| formula | space group | system | functional | remark | result |
|---|---|---|---|---|---|
| SrSnS<sub>3</sub> | Pnma, No. 62 | - | r²SCAN | - | mass-specific isochoric heat capacity at 298 K 0.382 J/g·K |
| α-BeI2 | Ibam | Ga on Be's site | HSE06 | - | donor level (+1/0) above E<sub>v</sub> 2.13 eV; donor level (+1/0) below E<sub>c</sub> 2.65 eV; acceptor level (0/-1) above E<sub>v</sub> 2.29 eV; acceptor level (0/-1) below E<sub>c</sub> 2.48 eV |
| Cu<sub>2</sub>InAuSn<sub>2</sub> | P-4m2, No. 115 | - | PBEsol | without LO-TO splitting | ω<sub>max</sub>(Γ) 188 1/cm |
| YAgOTe | P4/nmm, No. 129 | - | r2SCAN + spin-orbit coupling | - | thermoelectric power of the undoped crystal at 900 K 219 μV/K |
| La2GeSi3 | Pmm2 | - | r²SCAN | - | reflectance at a wavelength of 450 nm 52 %; reflectance at a wavelength of 550 nm 58 %; reflectance at a wavelength of 633 nm 61 %; reflectance at a wavelength of 650 nm 62 % |
| Zr<sub>2</sub>WC<sub>2</sub> | R3m, No. 160 | - | PBEsol | - | B<sub>0</sub> 220 GPa |
| SrMgZn<sub>2</sub>F<sub>8</sub> | Cmmm, No. 65 | - | r2SCAN shifted to the HSE06 gap | - | direct absorption onset at α = 1 μm⁻¹ 7.85 eV; calculated absorption onset relative to the band gap 0.57 eV; direct absorption onset at α = 10 μm⁻¹ 8.55 eV; α<sub>direct</sub> at λ = 589 nm 0.00 per μm; theoretical maximum power conversion efficiency of a 0.5 μm thick solar cell from direct absorption 0.0 % |
| Ce<sub>2</sub>Ir<sub>3</sub>Si<sub>5</sub> | Ibam, No. 72 | - | r²SCAN | - | logarithmic volume derivative of the magnetic moment 3.62; B 158 GPa |